Simulation summary

Calculations on interfacial Pt_Ni in NiGe(101)/Ge(111) (1.79 × 10¹⁴ atoms per square centimeter) with hybrid DFT (HSE06) (remark: an idealized interface; the same calculation in r2SCAN failed its lab check) yield an electron barrier of 0.43 eV and a hole barrier of 0.32 eV. Calculations on Ti2Pd on GaAs(001) with r2SCAN with HSE06 band edges (remark: this method failed its lab check) yield an electron barrier of 0.47 eV and a hole barrier of 0.76 eV. Calculations on rhodium(111)/1L gallium selenide with r2SCAN+rVV10 with HSE06 band edges (remark: this method failed a lab check: a barrier's change between two contacts, against spectra) yield an electron barrier of 1.096 eV and a hole barrier of 1.892 eV. With r2SCAN+rVV10 with HSE06 band edges, we obtain for Pm-3m HfRu(100) on C2/m Al2O3(100) (remark: this method failed a lab check: a barrier's change between two metals on one substrate) an electron barrier of 1.30 eV and a hole barrier of 5.34 eV.